{"formula": "SrCrSnAs2", "sg": "Cmcm", "xc": "r²SCAN", "net moment [μB/formula unit]": 0.00}
{"formula": "LiSrP", "sg": "Pnma", "xc": "r²SCAN+rVV10", "magnetic moment [μB per formula unit]": 0.00}
{"formula": "Cs2LiYP2", "sg": "P-4m2", "xc": "r²SCAN", "net moment [μB per formula unit]": 0.00}
{"formula": "Ti3O", "sg": "P-31c", "xc": "r²SCAN", "net moment [μB per formula unit]": 0.00}
{"formula": "SrAg2Sn2", "sg": "I4/mmm", "xc": "r²SCAN+rVV10", "total spin moment [μB per formula unit]": 0.00}
{"formula": "CoPdB", "sg": "Fdd2", "xc": "GGA-PBE", "net magnetic moment [μB/formula unit]": 0.00}
{"formula": "KMn2As2O8", "sg": "R-3", "xc": "r²SCAN", "remark": "another spin order may be lower", "total spin moment [μB/formula unit]": 9.00}
{"formula": "BaNi2HfO6", "sg": "P1", "xc": "r²SCAN+U", "total magnetic moment [μB/formula unit]": 0.00}
{"formula": "LiBiS2", "sg": "R-3m", "xc": "r²SCAN+rVV10", "total spin moment [μB per formula unit]": 0.00}
{"formula": "Rb2Au3", "sg": "Immm", "xc": "r²SCAN", "net magnetic moment [μB/formula unit]": 0.00}
{"formula": "AgAuTe", "sg": "I4122", "xc": "r²SCAN+rVV10", "magnetic moment per formula unit [μB]": 0.00}
{"formula": "Na2Co5Si4O14", "sg": "P-1", "xc": "r²SCAN", "remark": "another spin order may be lower", "net magnetic moment [μB per formula unit]": 3.0}
{"formula": "Rb2UTiO6", "sg": "P4/nmm", "xc": "r²SCAN", "magnetic moment [μB per formula unit]": 0.00}
{"formula": "Mg15HfBeSi15As24P8", "sg": "P1", "xc": "r²SCANh", "total magnetic moment [μB per formula unit]": 0.00}
{"formula": "double perovskite Sr2CrMoO6", "sg": "Fm-3m", "xc": "r²SCAN", "net moment [μB/formula unit]": 2.0}
{"formula": "RuCo2Ni2Al5", "sg": "R3m", "xc": "LDA", "net magnetic moment [μB/formula unit]": 0.32}
{"formula": "MnPtGe", "sg": "P42/mmc", "xc": "revTPSS", "remark": "another spin order may be lower", "net magnetic moment [μB/formula unit]": 4.24}
{"formula": "KGaSb3As", "sg": "Pnma", "xc": "r²SCAN+rVV10", "magnetic moment [μB/formula unit]": 0.00}
{"formula": "orthorhombic distrontium silicide", "xc": "HSE", "total magnetic moment [μB per formula unit]": 0.00}
{"formula": "WMnAs", "sg": "P4/nmm", "xc": "vdW-DF2", "remark": "not the ground state", "net moment [μB per formula unit]": 2.50}
{"formula": "Sc2Al3C3N", "sg": "P63/mmc", "xc": "r²SCAN", "magnetic moment per formula unit [μB]": 0.00}
{"formula": "Na3Fe2SbO6", "sg": "C2/m", "xc": "r²SCAN+U", "magnetic moment [μB/formula unit]": 0.00}
{"formula": "W2V2STe7", "sg": "P3m1", "xc": "r²SCAN+rVV10", "remark": "another spin order may be lower", "net moment [μB per formula unit]": 1.95}
{"formula": "AcPt2In4", "sg": "Pnma", "xc": "r²SCAN", "net magnetic moment [μB per formula unit]": 0.00}
{"formula": "TmMn2Ge2", "sg": "I4/mmm", "xc": "LDA+U", "remark": "other calculations of this phase find no net moment", "net magnetic moment [μB per formula unit]": 4.76}
{"formula": "Ni3Zn2Al", "sg": "P4/mmm", "xc": "r²SCAN", "magnetic moment [μB per formula unit]": 0.00}
{"formula": "ScAl3O6", "sg": "R3", "xc": "r²SCAN", "magnetic moment [μB per formula unit]": 0.00}
{"formula": "strontium uranate", "sg": "Pbcm", "xc": "r²SCAN", "magnetic moment per formula unit [μB]": 0.00}
{"formula": "Cu2CoSnS4", "sg": "Fmm2", "xc": "PBE0", "magnetic moment per formula unit [μB]": 0.00}
{"formula": "VFeIrZn", "sg": "F-43m", "xc": "r²SCAN", "magnetic moment [μB/formula unit]": 0.00}
{"formula": "Sc2Au3P4", "sg": "R-3m", "xc": "r²SCAN+rVV10", "total magnetic moment [μB/formula unit]": 0.00}
{"formula": "Ni5Cu3", "sg": "Cmmm", "xc": "PBEsol+SOC", "magnetic moment per formula unit [μB]": 1.85}